DFT results

r2SCAN+rVV10 gives monoclinic ordered Mg0.5Cd0.5Te0.25Se0.75 (#5) (temperature: 300 K) a frequency below which heat is carried (50%) of 27 cm-1 and a frequency below which heat is carried (90%) of 68 cm-1.

r2SCAN+rVV10 predicts that the rhombohedral Au2 Pt1 Sn4 (0001) surface (#166) has a surface energy of 0.83 J/m².

r²SCAN predicts that orthorhombic B6 Eu3 Rh8 (#69) has a bulk modulus of 184 GPa.

r2SCAN shifted to the HSE06 gap predicts that trigonal O8 P2 Sn1 Sr1 (#147) has a refractive index at 589 nm (across c) of 1.67 and a refractive index at 589 nm (along c) of 1.72.

PBEsol + spin-orbit coupling predicts that TaIrGa (P-62m) has a plasma energy (a) of 2.4 eV and a plasma energy (c) of 4.3 eV.

r²SCAN predicts that LaMnAgGe2 (I-4m2) has a shear modulus of 51.1 GPa, a Young's modulus of 128 GPa, a Poisson ratio of 0.25, a density of 7.27 g/cm³, a hydrostatic bulk modulus of 85.4 GPa and a universal anisotropy index of 0.17.

r²SCAN gives VCrRhPt (I-4m2) a largest spin moment within a sphere of 2.82 μB.

r2SCAN + spin-orbit coupling gives holes in Cs2Zn3S4 (Ibam) a highest power factor over relaxation time (300 K) of 10 ×10¹⁰ W/(m K² s).